crystal	functional	frequency of the lowest-lying optical mode [cm-1]	maximum zone-center phonon frequency with LO-TO splitting [cm-1]	combined spectral width of the hyperbolic regions [cm-1]	lowest polar phonon frequency [cm-1]
orthorhombic TaLaO4	r²SCAN+rVV10	55	851	630	79